Computed values

We ran DFT-PBE on trigonal tellurium (P3_221) and found that its unit cell volume (3 atoms) is 103.7 Å³.